At the r²SCAN+rVV10 level, Mg₅Bi₂Te₂ (P4₂/nmc, tetragonal) shows a unit cell volume (72 atoms) of 2306 Å³.
At the MACE-MPA-0 (machine-learned potential) level, Y₃BiC₆N₁₂ (R3, rhombohedral) shows a unit cell volume (hexagonal axes) of 1097 Å³, a number of formula units Z of 3 and a volume per atom of 16.61 Å³.
At the PET-OMat-S (machine-learned potential) level, LaGe₂NbO₈ (I4̄m2, tetragonal) shows a conventional cell volume (Z = 2) of 314.8 Å³ and a volume per atom of 13.12 Å³.
According to PET-OMAD-S (machine-learned potential), TaMo₃ (Immm, orthorhombic) has a cell volume V (8 atoms) of 126.6 Å³.
According to r²SCAN+rVV10+SOC, Mo₃WN₈ (P6̄m2, hexagonal) has a unit cell volume of 113.0 Å³ and a number of formula units Z of 1.
At the PBEsol level, SrIr₂Ge₂ (Fmmm, orthorhombic) shows a conventional cell volume (20 atoms) of 371.8 Å³.
At the r²SCAN+U level, Ca₃Co₂O₅ (P3̄m1, trigonal) shows a volume of the conventional unit cell (10 atoms) of 119.0 Å³ and a volume per atom of 11.90 Å³.
According to revPBE, NbP (Fm3̄m, cubic) has a unit cell volume (Z = 4) of 131.7 Å³.
According to PBEsol, Co₂Ag (P4/mmm, tetragonal) has a volume of the conventional unit cell of 48.06 Å³, a number of atoms in the cell of 3 and a volume per atom of 16.02 Å³.
At the LDA level, In₂NiSn (Fm3̄m, cubic) shows a conventional cell volume (Z = 4) of 321.5 Å³.
According to SevenNet-l3i5 (machine-learned potential), RuCu₃Al₃ (R3m, rhombohedral) has a volume of the unit cell (hexagonal axes, Z = 3) of 286.7 Å³ and a volume per atom of 13.65 Å³.
According to r2SCAN, KLa2Sb3O11 (Pn-3) has a unit cell volume (Z = 4) of 907.8 Å³.
According to r2SCAN, Y₂Al₂₅N₂₇ (Imm2, orthorhombic) has a cell volume (108 atoms) of 1182 Å³.
According to PBEsol, Ba3LaAg4 (P4/mmm) has a volume of the unit cell of 244.1 Å³, a number of atoms in the cell of 8 and a volume per atom of 30.52 Å³.
According to PBE, WMo3N2 (Imm2) has a unit cell volume of 146.5 Å³ and a number of atoms in the cell of 12.
At the HSE06 level, Ta3MoV2C6 (P4mm) shows a unit cell volume (12 atoms) of 122.5 Å³ and a volume per atom of 10.20 Å³.